r2SCAN run on V4CoIr5 (space group P4/mmm) finished: PDOS(E_F) of vanadium 3d orbitals per eV per atom of V = 1.34, PDOS(E_F) of cobalt 3d orbitals per eV per atom of Co = 0.86, PDOS(E_F) of iridium 5d orbitals per eV per atom of Ir = 0.51
r2SCAN run on Mg6Pd10Cu (space group P-31m) finished: PDOS(E_F) of palladium 4d orbitals per eV per atom of Pd = 0.18, PDOS(E_F) of copper 3d orbitals per eV per atom of Cu = 0.089
r2SCAN run on V5SiC2 (space group I4/mcm) finished: PDOS(E_F) of vanadium 3d orbitals per eV per atom of V = 0.56, PDOS(E_F) of silicon 3p orbitals per eV per atom of Si = 0.044, PDOS(E_F) of carbon 2p orbitals per eV per atom of C = 0.086
r2SCAN run on Mo2Fe5AlB2 (space group P4/mbm) finished: PDOS(E_F) of molybdenum 4d orbitals per eV per atom of Mo = 0.62, PDOS(E_F) of iron 3d orbitals per eV per atom of Fe = 0.48, PDOS(E_F) of aluminum 3p orbitals per eV per atom of Al = 0.047, PDOS(E_F) of boron 2p orbitals per eV per atom of B = 0.045
r2SCAN run on MnPtCu2 (space group P4/mmm) finished: PDOS(E_F) of manganese 3d orbitals per eV per atom of Mn = 0.12, PDOS(E_F) of platinum 5d orbitals per eV per atom of Pt = 0.098, PDOS(E_F) of copper 3d orbitals per eV per atom of Cu = 0.060
r2SCAN run on CaTaAs2 (space group R-3m) finished: PDOS(E_F) of calcium 3d orbitals per eV per atom of Ca = 0.16, PDOS(E_F) of tantalum 5d orbitals per eV per atom of Ta = 1.39, PDOS(E_F) of arsenic 4s orbitals per eV per atom of As = 0.008, PDOS(E_F) of arsenic 4p orbitals per eV per atom of As = 0.15
r2SCAN run on La3B4 (space group Immm) finished: PDOS(E_F) of lanthanum 5d orbitals per eV per atom of La = 0.83, PDOS(E_F) of lanthanum 4f orbitals per eV per atom of La = 0.10, PDOS(E_F) of boron 2p orbitals per eV per atom of B = 0.16
r2SCAN run on In14BiSb (space group Amm2) finished: PDOS(E_F) of indium 5s orbitals per eV per atom of In = 0.097, PDOS(E_F) of indium 5p orbitals per eV per atom of In = 0.31, PDOS(E_F) of bismuth 6s orbitals per eV per atom of Bi = 0.032, PDOS(E_F) of bismuth 6p orbitals per eV per atom of Bi = 0.41, PDOS(E_F) of antimony 5s orbitals per eV per atom of Sb = 0.043, PDOS(E_F) of antimony 5p orbitals per eV per atom of Sb = 0.40
r2SCAN run on FeNiPt3 (space group C2/c) finished: PDOS(E_F) of iron 3d orbitals per eV per atom of Fe = 0.62, PDOS(E_F) of nickel 3d orbitals per eV per atom of Ni = 1.29, PDOS(E_F) of platinum 5d orbitals per eV per atom of Pt = 0.53
r2SCAN run on YPd2F8 (space group C2/m) finished: PDOS(E_F) of yttrium 4d orbitals per eV per atom of Y = 0.004, PDOS(E_F) of palladium 4d orbitals per eV per atom of Pd = 0.42, PDOS(E_F) of fluorine 2p orbitals per eV per atom of F = 0.033
r2SCAN run on Sr4Ag3Au5 (space group Pm) finished: PDOS(E_F) of strontium 4d orbitals per eV per atom of Sr = 0.35, PDOS(E_F) of silver 4d orbitals per eV per atom of Ag = 0.025, PDOS(E_F) of gold 5d orbitals per eV per atom of Au = 0.038
r2SCAN run on Sr2Pd12Sb7 (space group P-3) finished: PDOS(E_F) of strontium 4d orbitals per eV per atom of Sr = 0.45, PDOS(E_F) of palladium 4d orbitals per eV per atom of Pd = 0.33, PDOS(E_F) of antimony 5s orbitals per eV per atom of Sb = 0.045, PDOS(E_F) of antimony 5p orbitals per eV per atom of Sb = 0.57
r2SCAN run on ScTa2C3 (space group Immm) finished: PDOS(E_F) of scandium 3d orbitals per eV per atom of Sc = 0.17, PDOS(E_F) of tantalum 5d orbitals per eV per atom of Ta = 0.36, PDOS(E_F) of carbon 2p orbitals per eV per atom of C = 0.15
r2SCAN run on La9Sn3C2 (space group P-3m1) finished: PDOS(E_F) of lanthanum 5d orbitals per eV per atom of La = 0.90, PDOS(E_F) of lanthanum 4f orbitals per eV per atom of La = 0.11, PDOS(E_F) of tin 5s orbitals per eV per atom of Sn = 0.010, PDOS(E_F) of tin 5p orbitals per eV per atom of Sn = 0.28, PDOS(E_F) of carbon 2p orbitals per eV per atom of C = 0.11
r2SCAN run on MgZn6Ga (space group Pmm2) finished: PDOS(E_F) of zinc 3d orbitals per eV per atom of Zn = 0.006, PDOS(E_F) of gallium 4s orbitals per eV per atom of Ga = 0.089, PDOS(E_F) of gallium 4p orbitals per eV per atom of Ga = 0.34
r2SCAN run on Y2PtAg (space group P21/m) finished: PDOS(E_F) of yttrium 4d orbitals per eV per atom of Y = 0.80, PDOS(E_F) of platinum 5d orbitals per eV per atom of Pt = 0.10, PDOS(E_F) of silver 4d orbitals per eV per atom of Ag = 0.029